First-principles data

Formula  Symmetry  Method  Magnetic moment per formula unit [μB]
PdAg7  Fm-3m, #225  r2SCAN meta-GGA  0.00
SrCa2SnN  P4/mmm  r²SCAN+rVV10  0.19